| formula | space group | functional | convex hull distance ΔE_hull [meV atom⁻¹] | E_coh [eV per atom] | DOS(E_F) [per eV per atom] | Sommerfeld parameter γ from the bare DOS at E_F [mJ/(mol K²)] | ρ_calc [g cm⁻³] |
|---|---|---|---|---|---|---|---|
| Pd3InO6 | Cmmm | DFT (r2SCAN) | 20 | 4.05 | 0.18 | 4.3 | 7.58 |
| Sr2RuRhGe2 | P-4m2, No. 115 | DFT (r2SCAN) | 3 | 4.50 | 0.55 | 7.80 | 6.28 |